Within PET-MAD, harmonic, at constant volume, on a structure that the potential relaxed and DFT didn't, Y₃S₅ [No. 4] is found to have a lattice specific heat C_v at 298 K (harmonic phonons, ML potential) of 183.2 J/(mol K).